Calculated properties

cubic silver bismuth sulfide (AgBi₅S₈) (No. 216) by HSE06 → total magnetic moment per formula unit 0.00 μB
rhombohedral potassium neptunium zirconium sulfide (K₄Np₃ZrS₈) (No. 166) by r²SCAN+rVV10 → net magnetisation 0.00 μB per formula unit
CsBeSF (P-6m2) by HSE06 → magnetic moment per formula unit 0.00 μB
hexagonal iron cobalt arsenide (FeCoAs) (No. 189) by r2SCAN → magnetic moment 0.00 μB/formula unit
β-SrBr₂ (No. 225) by r²SCAN+rVV10 → net moment 0.00 μB/formula unit
rhombohedral P₄S₃ (No. 160) by r²SCAN+rVV10 → total magnetic moment 0.00 μB per formula unit
orthorhombic magnesium manganese oxide (Mg₁₁Mn₂O₁₃) (No. 71) by r²SCAN+U → net moment 0.00 μB/formula unit
CdV2O4 (Fd-3m) by WC (remark: not the ground state) → total magnetic moment 4.00 μB per formula unit
monoclinic lanthanum copper antimonide (LaCu₃Sb₂) (No. 11) by r²SCAN+rVV10 → net moment 0.00 μB/formula unit
rhombohedral Mn₅Rh₄Pt intermetallic (No. 166) by r2SCAN → total magnetic moment 0.00 μB/formula unit
hexagonal HgSn₅ intermetallic (No. 191) by r2SCAN → total spin moment per formula unit 0.00 μB
monoclinic AgAl(NH₃)F₄ (No. 4) by r²SCAN+rVV10 → magnetic moment 0.00 μB per formula unit